Simulation summary

compound; symmetry; system; theory; remark; result
Ga2Al2N3P; P3m1, trigonal; -; GGA-PBEsol; -; Debye temperature from elastic constants 597.1 K
La2YAg2; P4/mbm, tetragonal; -; r²SCAN; -; bulk modulus B_0 51 GPa
TiCoAl; P63/mmc; -; r²SCAN; -; "magnitude of e²qQ/h at the Co site 10.7 MHz; highest-frequency Co NQR line 2.30 MHz"
Li5NpN4; Immm, orthorhombic; -; r²SCAN; -; "effective hole mass parallel to a 0.60 m_e; hole effective mass along the c axis 0.89 m_e; effective hole mass parallel to b 3.5 m_e"
In6AlP5Sb2; R3m, rhombohedral; S(P) defect (site 2 of 5), 5% S substitution; GGA-PBEsol; doubtful; "total magnetic moment per cell 0.110 Bohr magnetons; maximum local spin moment 0.010 Bohr magnetons"
C18H16N2O6; P-1; -; r2SCAN+rVV10; -; "effective mass of electrons at an angle of 19° to the normal of the (100) plane 4.1 m_e; electron effective mass at 17° from the b axis 8.7 m_e"
Y2ScCSb; P4/mmm, tetragonal; -; r²SCAN; -; "CIE L* 64; colour parameter a* 5; b* value 3; C* (CIELAB color) 6"
cubic diamond (C); -; conduction-band electrons; HSE06 + SOC; -; "S (600 K, doping 1e+18 cm⁻³) -643 uV/K; S (600 K, doping 1e+19 cm⁻³) -445 uV/K; S (600 K, doping 1e+20 cm⁻³) -251 uV/K; S (600 K, doping 1e+21 cm⁻³) -91 uV/K"